Computed values

- Ba6 Bi2 N1 P1 (P21/c): r2SCAN+rVV10 mean Bader atomic volume of barium 31.6 Å^3, mean Bader atomic volume of bismuth 65.8 Å^3, mean Bader atomic volume of phosphorus 39.6 Å^3, mean Bader atomic volume of nitrogen 21.4 Å^3
- Co4 Ge6 Y1 (I-42m): DFT-r2SCAN (remark: metallic, and in good metals electrons carry most of the heat) ratio of bulk to shear moduli (K/G) 2.13, longitudinal sound velocity 5.53 km/s, v_t 2.97 km/s, average sound speed v_avg 3.32 km/s, T_D 400 K, minimum lattice contribution to the thermal conductivity 1.0 W/m·K
- uranyl oxide (Pm-3m), point defect Ce_U: r2SCAN with HSE06 band edges (remark: The perfect crystal gains by a distortion that a defect or a carrier set off in another calculation, so it is probably unstable at 0 K, and these numbers are for the undistorted form) no. of unpaired electrons for defect charge +1 1, no. of unpaired electrons for defect charge 0 0.00, no. of unpaired electrons for defect charge -2 0.00
- CsPt(HF2)F4 (C2): DFT-r2SCAN effective electron mass in the c direction 2.8 m_0, electron effective mass m_e* along the b direction 33 m_0
- Fe4 In1 Zr1 (F-43m): DFT-r2SCAN imaginary dielectric function ε_2 (interband only) at 3 eV 15, imaginary dielectric function ε_2 (interband only) at 5 eV 8.9
- Ag1 Cu3 Fr3 Rb1 (Fmmm): DFT-PBEsol G_VRH 6.53 GPa, Hill-averaged Young's modulus 16.28 GPa, highest Γ-point phonon frequency of the simulation cell 81.57 cm⁻¹, mixing energy relative to Fr3RbAg4 and Fr3RbCu4 in the Pmmm structure 2.449 meV/atom, ν_VRH 0.248, polycrystalline longitudinal elastic wave velocity v_l 1.815 km/s
- Mn4Pd5Pt (C2/m): DFT-r2SCAN DOS at the Fermi level (SOC included) 0.35 per eV per atom
- Pnma LaAsTe(001) on Pnnm OsSb2(010): r2SCAN+rVV10 with HSE06 band edges band offset CBM(LaAsTe) − CBM(OsSb2) -0.07 eV
- Sc4CoZnAlGa (R3m), 1 + 1 superlattice: DFT-r2SCAN net spin moment 0.1 μB per atom
- Y6PdCu5 (Cmmm): DFT-PBEsol B_0 81 GPa
- Au2 F8 Li1 (C2/m): r2SCAN+rVV10 E_hull 50 meV/atom, atomisation energy per atom 2.99 eV atom⁻¹, mass per unit volume 6.62 g/cm³, E_form (SOC) -1.533 eV atom⁻¹
- In3 Nb12 Si1 (Pmmm): DFT-r2SCAN imaginary dielectric function ε_2 (interband only) at 0.5 eV 118, imaginary dielectric function ε_2 (interband only) at 0.75 eV 59, imaginary dielectric function ε_2 (interband only) at 1 eV 33, imaginary dielectric function ε_2 (interband only) at 1.25 eV 33, imaginary dielectric function ε_2 (interband only) at 1.5 eV 31, imaginary dielectric function ε_2 (interband only) at 2 eV 26
- Nb1 Ru2 Si1 (P4/mmm): DFT-r2SCAN mean Bader atomic volume of ruthenium 16.3 Å^3, mean Bader atomic volume of niobium 13.3 Å^3, mean Bader atomic volume of silicon 10.0 Å^3
- S3 Sc4 Se1 (Pm-3m): DFT-r2SCAN reflection dip wavelength λ_dip 420 nm, reflectance at the dip 2 %
- Ca2 Ge2 Pd3 (Pmma): DFT-r2SCAN width of the energy range where the principal components of Re ε differ in sign 0.00 eV, absorptive part ε_2 of the interband dielectric function averaged from 800 to 2500 nm 31
- Sr2SmSbO6 (P21/c): DFT-r2SCAN ε(0) 17; vs lab value: Sr2SmSbO6 (tetragonal): static permittivity = 11 (at 1 MHz)